DFT results

r²SCAN+rVV10 gives triclinic C20H28Cd3N2O20 in P-1 an energy above hull of 108 meV/atom, a cohesive energy of 4.71 eV/atom and a density of 2.38 g/cm³. r²SCAN+rVV10 predicts that monoclinic SF6 has an electron effective mass of 1.20 electron masses. r²SCAN+D3(BJ) predicts that rhombohedral VSnNbS6 (vanadium tin niobium sulfide) in R3 has a density of states within about 0.2 eV of the Fermi level of 0.492 states/eV per atom, a spin polarisation near the Fermi level of 49.49 % and a largest spin moment on one atom of 1.361 μB. r²SCAN+rVV10 predicts that monoclinic ordered Mg0.5Zn0.5Br2 in C2/m has a quadrupole coupling size (Zn) of 0.744 MHz and a highest NQR line (Zn) of 0.223 MHz. optB86b-vdW predicts that hexagonal GeS in P63mc has a barrier to sliding of 1.46 meV/Å² and a barrier to sliding, at the harder gap if there are two of 26.68 meV/Å². r2SCAN gives orthorhombic intermetallic La4NiPd3 in Pmm2 a calculated band gap of 0.0 eV. TM gives Ru5PdSi4 in P4/mmm a volume of 13 Å³ per atom. r2SCAN gives trigonal BaPaTaO6 (barium protactinium tantalum oxide) in P-31c a r2SCAN gap without the coupling of 3.85 eV. r2SCAN predicts that orthorhombic intermetallic TiFe5Co6 in Cmmm has an electrons per atom (filled shells, Ti 3d) of 3.0, a band centre from the Fermi level (filled shells, Ti 3d) of -2.84 eV, an electrons per atom (filled shells, Fe 3d) of 6.6, a band centre from the Fermi level (filled shells, Fe 3d) of -3.63 eV, an electrons per atom (filled shells, Co 3d) of 7.8 and a band centre from the Fermi level (filled shells, Co 3d) of -2.97 eV. r2SCAN gives SrAu4As2 in P42/mnm a plasma frequency of 3.72 eV, a rms Fermi velocity of 6.15 ×10⁵ m/s, a resistivity times mean free path of 23.4 ×10⁻¹⁶ Ω m², a lowest plasma frequency of 3.09 eV, a highest plasma frequency of 4.73 eV and a resistivity times mean free path along best axis of 14.7 ×10⁻¹⁶ Ω m². r2SCAN predicts that K2SrF6 in P-1 has a hole mass (at 16° from [1−11]) of 3.0 m_e and a hole mass (at 9° from [111]) of 22 m_e. HSE06 gives cubic SrPdH6 (strontium palladium hydride) in F-43m a calculated least direct gap of 4.14 eV. r2SCAN predicts that substitutional Se on the Si site (Se(Si)) (6-fold site) in benitoite-type BaSi4O9 (1 in every 8 substituted) has a lattice constant a of 6.617 Å, a lattice constant c of 9.618 Å, a mean distance from the doped site to its 6 nearest neighbours of 2.017 Å and a change in volume per atom of 5.944 %. r²SCAN with HSE06 band edges predicts that monoclinic RhSbAs in P21/c has a p type limit above valence band of -0.71 eV and a n type limit below conduction band of -0.88 eV. r2SCAN gives orthorhombic Ce2ZrTiN5 (cerium zirconium titanium nitride) in Cmc21 a quadrupole coupling size (Ti) of 22.7 MHz and a highest NQR line (Ti) of 4.71 MHz. r²SCAN+rVV10 gives triclinic C17H14O3S2 in P-1 a volume of 10 Å³ per atom. r²SCAN+rVV10 and r²SCAN gives monoclinic K2TeI6 in P21/c a mean longitudinal polar phonon of 17 meV. r2SCAN gives trigonal Ca10(PO4)6Se in P-3 a bulk modulus of 89 GPa. r2SCAN predicts that trigonal CaSn2S3 (calcium tin sulfide) in P-3m1 has a formation energy of -1.1 eV per atom. r²SCAN with HSE06 band edges gives substitutional vanadium on the Ru site in triclinic Ru3Al2Si3 (ruthenium aluminum silicide) in P-1 (Wyckoff 2i, at 0.04 0.29 0.42 in direct coordinates) (remark: further charges may be stable) a transition level above valence band (-2/-3) of 0.32 eV and a transition level below conduction band (-2/-3) of 0.28 eV. HSE06 with spin–orbit coupling predicts that electrons in NaMgAs in P4/nmm has a highest power factor over relaxation time (300 K) of 3.2 ×10¹⁰ W/(m K² s), a highest power factor over relaxation time (600 K) of 14 ×10¹⁰ W/(m K² s) and a highest power factor over relaxation time (900 K) of 32 ×10¹⁰ W/(m K² s). r2SCAN gives In2NP in Pmm2 a lowest optical phonon at the zone centre (negative if imaginary) of 52.81 cm⁻¹. r²SCAN+rVV10 predicts that antimony-121 Mössbauer spectra of tetragonal KAg2SbS4 in I-42m has an isomer shift against InSb (Sb) of 2.15 mm/s, a quadrupole coupling (Sb) of -0.62 mm/s, a field gradient Vzz (Sb) of 1.41 ×10²¹ V/m² and a field gradient's asymmetry (Sb) of 0.00. r2SCAN predicts that rhombohedral Rb4Y3PuO8 (rubidium yttrium plutonium oxide) in R-3m has an electron density of states mass of 0.37 m_e, an effective density of conduction states at 300 K of 5.7e+18 per cm³, a distance to the next conduction band of its spin of 0.14 eV, a distance to the conduction bottom of the other spin of 0.21 eV, a hole mass of 31 m_e and a hole density of states mass of 6.5 m_e.